With DFT-PBEsol, we obtain for B2 PtMn [Pm-3m] (remark: not the ground state) a total magnetic moment per formula unit of 4.39 μB. Calculations on InCrBF6 [P1] with DFT-PBEsol yield a total spin moment of 4.00 μB/formula unit.